r2SCAN meta-GGA run on Sc2HfGe2 [P4/mbm] finished: absorptive part of the interband relative permittivity at 3 eV = 12, absorptive part of the interband relative permittivity at 5 eV = 11
r2SCAN+U run on FeIn₃O₁₀Ti₂ [P2₁] finished: density of states effective mass for electrons = 0.40 mₑ, CB effective density of states at 300 K = 6.3e+18 per cm³, energy separation to the next conduction band of the same spin = 0.20 eV, effective mass of holes = 4.4 mₑ, hole DOS effective mass = 6.4 mₑ, effective density of states for holes at T = 300 K = 4.1e+20 per cm³